Computed values

We ran EAM (force field) on tetragonal AlCoCu2 [#99] (remark: doubtful: it relaxed to a cell whose proportions differ from the given one's by over 8%) and found that its bulk modulus is 106 GPa.

When orthorhombic SrCaSi [#62] is calculated with r2SCAN, harmonic, the ratio of the lowest phonon gap's upper edge to its lower (1 if there is no gap) by r2SCAN is 1, the top of the phonon spectrum by r2SCAN is 277 cm⁻¹, the lowest optical phonon at Γ (negative if imaginary) by r2SCAN is 73 cm⁻¹, the mean frequency of Sr's vibrations by r2SCAN is 93 cm⁻¹, the root-mean-square displacement of Sr along one axis at 298 K by r2SCAN is 0.118 Å and the root-mean-square displacement of Sr along one axis at 0 K by r2SCAN is 0.0485 Å.

When delafossite CuAlO2 [R-3m] is calculated with HSEsol, the calculated band gap is 3.5 eV.

We ran r2SCAN+rVV10 on cubic MgI2 [#225] and found that its calculated least direct gap is 1.43 eV.